Calculated properties

DFT (r2SCAN) run on Ta3NbMn4 in Pmmm finished: tantalum 5d occupation number per atom = 4.0, band center ε_5d − EF of occupied Ta states = -2.83 eV, niobium 4d occupation number per atom = 4.3, band center ε_4d − EF of occupied Nb states = -2.80 eV, manganese 3d occupation number per atom = 6.0, band center ε_3d − EF of occupied Mn states = -1.91 eV
DFT (r2SCAN) run on Sr₆GaRu₂O₁₂ (strontium gallium ruthenium oxide) in C2/m, evaluated at temperature T = 600 K (remark: metallic, and in good metals electrons carry most of the heat; the lattice part leaves out scattering by electrons, so may be too high) finished: phonon thermal conductivity = 1.9 W/(m·K), phonon thermal conductivity of the isotopically pure crystal = 1.9 W/(m·K), lattice thermal conductivity κL for 100 nm grains = 1.7 W/(m·K), thermal diffusivity of the lattice = 0.67 mm²/s, CV per unit volume = 2.88 MJ/(m³ K), heat-capacity-weighted relative anharmonic linewidth (% of phonon frequency) = 7.5
DFT (r2SCAN) run on NaSiON in Pca2₁ finished: ΔE(VB1–VB2) = 0.31 eV
r2SCAN+rVV10 run on MgSn₄Se₅ (magnesium tin selenide) in R-3m finished: D(EF) with spin-orbit interaction = 0.019 per eV per atom
r2SCAN+rVV10 run on Pa-3 RuTe2(111) on R3m ZrCl2(0001) finished: interfacial work of separation = 0.29 J/m^2, smallest cross-interface atomic separation = 3.57 Å, interfacial dipole = 0.82 eV
r2SCAN+rVV10 run on C₈H₄Br₆ in C2/c finished: bulk modulus K = 12 GPa
HSEsol run on ZnS in P42/mnm finished: calculated direct band gap = 3.43 eV, ρ_calc = 3.99 g/cm³, energy above the lowest-energy combination of other phases = 51 meV per atom; vs measured: ZnS (phase not stated): density 4.09 g/cm³ (300 K); ZnS (zincblende, F-43m): band gap 3.8 eV (direct)
HSE06 + spin-orbit coupling run on cotunnite-type thorium disulfide, p-type conduction finished: largest ratio of power factor to scattering time at 300 K = 12 ×10¹⁰ W/(m K² s), largest ratio of power factor to scattering time at 600 K = 35 ×10¹⁰ W/(m K² s), largest ratio of power factor to scattering time at 900 K = 56 ×10¹⁰ W/(m K² s)